Simulation summary

DFT-HSE06 predicts that C₅H₆O₂S₃Se (P2₁/c) has a theoretical VBM–CBM gap of 2.55 eV.
r2SCAN with spin–orbit coupling gives holes in the valence band of Ga₂Li₂GeS₆ (Fdd2) a Seebeck coefficient at 300 K and a carrier concentration of 1e+18 cm⁻³ of 541 uV/K, a Seebeck coefficient at 300 K and a carrier concentration of 1e+19 cm⁻³ of 346 uV/K, a Seebeck coefficient at 300 K and a carrier concentration of 1e+20 cm⁻³ of 173 uV/K and a Seebeck coefficient at 300 K and a carrier concentration of 1e+21 cm⁻³ of 80 uV/K.
DFT-HSE06 predicts that Sr 3d5/2 core-level photoemission in RhCa₂Sr (Cmcm) has a core-electron binding energy (CEBE) measured from the Fermi level of 132.26 eV.
DFT-r2SCAN gives Al₂AgPtTi₂ (P6̄m2) a hyperbolic spectral bandwidth Δ(ħω) of 0.00 eV and a ⟨ε_2^inter⟩ (800–2500 nm) of 29.
DFT-r2SCAN gives BaPd (Pnma) (remark: metallic, and in good metals electrons carry most of the heat) a bulk/shear modulus ratio of 2.53, a longitudinal elastic wave velocity (v_l) of 2.87 km/s, a S-wave velocity V_S of 1.46 km/s, a Debye velocity of 1.64 km/s, a Debye temp. of 156 K and an amorphous limit of the lattice thermal conductivity of 0.33 W m-1 K-1.
DFT-r2SCAN predicts that SnNi₇As₂ (I4/mmm) has a mean net atomic charge of Ni from Bader analysis of 0.01 e, a mean net atomic charge of Sn from Bader analysis of 0.51 e and a mean net atomic charge of As from Bader analysis of -0.28 e.
DFT-r2SCAN predicts that IrYP (P2₁3) has a Bader volume averaged over Y sites of 15.2 Å^3, a Bader volume averaged over Ir sites of 24.8 Å^3 and a Bader volume averaged over P sites of 17.2 Å^3.
r2SCAN shifted to the HSE06 gap with spin–orbit coupling predicts that Cu₂TlKCl₄ (I222) has an index of refraction for a-polarized light (589 nm) of 1.97, a refractive index n_b at 589 nm of 1.99 and a refractive index at 589 nm for light polarized along c of 1.99.
r2SCAN+rVV10 predicts that La₂Ge₂Te (R3̄m) has a ρλ along the worst axis of 83.2 ×10⁻¹⁶ Ω m².
DFT-r2SCAN gives V₃GeN (Cmcm) a d_NN(V–N) of 1.96 Å and a d_NN(V–Ge) of 2.55 Å.
DFT-r2SCAN predicts that GaMg₆O₈ (Fm3̄m) has a ΔE_f of -2.63 eV per atom.
DFT-PBEsol gives ScKTe₂ (R3̄m) an incompressibility of 33 GPa.
r2SCAN+rVV10 with HSE06 band edges predicts that interstitial S in BaTb2S4 (Pnma) (remark: further charges may be stable; 4f levels left out) has a (2+/0) defect level above the top of the valence band of 0.31 eV, a (2+/0) defect level below the bottom of the conduction band of 2.27 eV, a (0/2-) defect level above the top of the valence band of 2.09 eV and a (0/2-) defect level below the bottom of the conduction band of 0.49 eV.
r2SCAN with spin–orbit coupling predicts that Pb₆O₁₀BN (Pmmn) has a spin splitting of the valence band of 0.00 meV, a spin-splitting parameter α of the valence band of 0.00 eV Å, a spin splitting of the conduction band of 0.00 meV and a spin-splitting parameter α of the conduction band of 0.00 eV Å.
r2SCAN+rVV10 predicts that HfRb₂BrCl₅ (I4mm) has a m_n* parallel to the (001) plane of 2.5 m₀ and an electron effective mass m_e* along the c direction of 1.2 m₀.
r2SCAN+rVV10 gives inverse perovskite PbBa₃O a number of 5p electrons per barium atom in filled states of 5.9, an E_F-referenced center of mass of the occupied Ba 5p partial DOS of -14.19 eV, a number of 6s electrons per lead atom in filled states of 1.8, an E_F-referenced center of mass of the occupied Pb 6s partial DOS of -7.87 eV, a number of 6p electrons per lead atom in filled states of 4.2 and an E_F-referenced center of mass of the occupied Pb 6p partial DOS of -1.11 eV.